Computed values

| crystal | method | phonon-limited resistivity at 300 K in r2SCAN, with any correction for spin-orbit coupling [μΩ cm] | ratio of the highest to the lowest resistivity by direction in r2SCAN, with any correction for spin-orbit coupling | phonon-limited resistivity at 300 K along the best direction in r2SCAN, with any correction for spin-orbit coupling [μΩ cm] |
|---|---|---|---|---|
| AuCu3-type YbSn$_3$ | the Boltzmann equation for a metal (on r²SCAN's electron-phonon coupling, with PBEsol's spin-orbit correction) | 17.97 | 1.00 | 17.97 |